Formula & Space group & Method & Remark & Result \\
\hline
orthorhombic CaS$_{3}$V & #62 & r2SCAN+rVV10 & another spin order may be lower & total moment μ$_{tot}$ 1.0 μB per formula unit \\
Ce5Sm2O13 & R3m & r²SCAN & 4f moments left out & net moment per formula unit 0.00 μB \\
Sc5FeCu4 & P4/mmm & r²SCAN & - & net magnetic moment 1.31 μB per formula unit \\
trigonal CrNbO$_{6}$V & #149 & r2SCANh & - & total moment μ$_{tot}$ 0.00 μB per formula unit \\
Co3Si2 & P-6m2 & GGA-PBEsol & another spin order may be lower & magnetic moment 1.34 μB per formula unit \\
trigonal MnO$_{6}$PbW & #149 & HSE & another spin order may be lower & magnetic moment 3.00 μB/formula unit \\
CaEuAs2 & P-6m2 & r²SCAN & - & magnetic moment 6.75 μB per formula unit \\
hexagonal Fe$_{3}$SSe$_{2}$ & #194 & GGA-PBE & doubtful & net moment per formula unit 0.33 μB \\
tetragonal Ga$_{2}$K$_{2}$Pb & #139 & r²SCAN & - & magnetic moment 0.00 μB per formula unit \\
O3-NaVS2 & R-3m & RPBE & not the ground state & magnetic moment 2.0 μB per formula unit \\
tetragonal Ir$_{2}$NpSi$_{2}$ & #129 & WC & not the ground state & net moment 3.51 μB/formula unit \\
orthorhombic C$_{2}$NaNdO$_{6}$ & #26 & GGA-PBE & 4f moments left out & total magnetic moment 0.00 μB per formula unit \\